Simulation summary

rhombohedral Zr2AuGa3 (space group No. 166) / PET-MAD-S 1.6 (machine-learned potential) / volume of the unit cell (hexagonal axes): 311.3 Å³ / number of formula units Z: 3
hexagonal CaAuAs (space group No. 186) / PET-MAD-S 1.6 (machine-learned potential) (remark: doubtful) / unit cell volume: 134.4 Å³ / number of formula units Z: 2 / volume per atom: 22.40 Å³
cubic TaW2Mo (space group No. 216) / r2SCAN+SOC / unit cell volume: 259.9 Å³ / number of formula units Z: 4 / volume per atom: 16.24 Å³
MgZnCl4 (space group P-1) / DFT (LDA) / unit cell volume: 122.8 Å³ / number of atoms in the cell: 6
monoclinic Cu2HgGeTe3Se (space group No. 8) / r2SCAN+rVV10 / cell volume V: 428.6 Å³ / number of atoms in the cell: 16
trigonal Mg2CdO3 (space group No. 164) / DFT (PBEsol) / cell volume V: 63.53 Å³ / number of atoms in the cell: 6
RbSr3AsSe2 (space group P4/mmm) / DFT (r2SCAN) / unit cell volume: 259.9 Å³ / number of atoms in the cell: 7 / volume per atom: 37.13 Å³
quartz-type AlAsO4 / DFT (r2SCAN) / volume of the unit cell: 247.3 Å³ / number of formula units Z: 3
tetragonal Ta5RuGe2 (space group No. 115) / hybrid DFT (HSE06) / cell volume: 130.1 Å³ / number of formula units Z: 1
orthorhombic Ca3TaN3 (space group No. 63) / DFT (r2SCAN) / conventional cell volume (Z = 4): 477.7 Å³
LaGdY10 (space group Cm) / DFT (PBEsol) / volume of the conventional unit cell (Z = 2): 756.9 Å³ / volume per atom: 31.54 Å³
HfTiNbGe (space group P4mm) / DFT (PBEsol) / unit-cell volume (Z = 1): 68.79 Å³
AlLa (space group Pm-3m) / r2SCAN-L / unit cell volume (Z = 1): 54.68 Å³
BaFeHfO4 (space group I4mm) / DFT (PBEsol) / cell volume (Z = 2): 183.8 Å³
hexagonal BN (space group No. 187) / r2SCAN+rVV10 / volume of the unit cell: 34.96 Å³ / number of formula units Z: 2
tetragonal TiNb2WCo2 (space group No. 107) / SevenNet-0 (machine-learned potential) / volume of the unit cell (24 atoms): 361.9 Å³
hexagonal MgZr6Te2 (space group No. 189) / DFT (r2SCAN) / volume of the conventional unit cell (9 atoms): 203.3 Å³ / volume per atom: 22.59 Å³
AgInTiS3 (space group Cmcm) / DFT (r2SCAN) / volume of the unit cell: 518.9 Å³ / number of formula units Z: 4 / volume per atom: 21.62 Å³
FeSi-type PtAl / rSCAN / volume of the conventional unit cell (8 atoms): 116.1 Å³
orthorhombic Ti2Cu (space group No. 63) / DFT (r2SCAN) / volume of the conventional unit cell: 182.0 Å³ / number of formula units Z: 4
cubic TaFe (space group No. 221) / EAM (force field) / volume of the unit cell (2 atoms): 27.69 Å³
tetragonal Ni5Cd2GeB2 (space group No. 127) / DFT (r2SCAN) / volume of the unit cell (Z = 2): 229.2 Å³
trigonal MgLaNi2As2 (space group No. 164) / DFT (PBEsol) / unit-cell volume: 101.3 Å³ / number of atoms in the cell: 6 / volume per atom: 16.88 Å³
MnFe2Ir4 (space group I4/mmm) / DFT (r2SCAN) / volume of the conventional unit cell: 189.3 Å³ / number of atoms in the cell: 14
rhombohedral Mg4CdS3Se2 (space group No. 160) / DFT (PBEsol) / cell volume (hexagonal axes): 569.2 Å³ / number of formula units Z: 3 / volume per atom: 18.97 Å³
tetragonal MgPt6Si (space group No. 123) / OFR2 / unit cell volume: 117.4 Å³ / number of formula units Z: 1
cubic PbMg3Ti4O12 (space group No. 204) / DFT (r2SCAN) / conventional cell volume (Z = 2): 420.4 Å³
orthorhombic La2ScNiPt2C4 (space group No. 25) / DFT (r2SCAN) / cell volume V (Z = 8): 1305 Å³
tetragonal BaTiRhP2 (space group No. 119) / PET-MAD-S 1.6 (machine-learned potential) / unit cell volume (10 atoms): 210.3 Å³
Y2MnFeO6 (space group P21/c) / DFT (r2SCAN) / volume of the unit cell (20 atoms): 224.6 Å³
orthorhombic VAu2 (space group No. 63) / RPBE / volume of the conventional unit cell (12 atoms): 208.0 Å³ / volume per atom: 17.33 Å³
Li4Sn3O8 (space group C2/m) / DFT (r2SCAN) / unit-cell volume: 328.8 Å³ / number of atoms in the cell: 30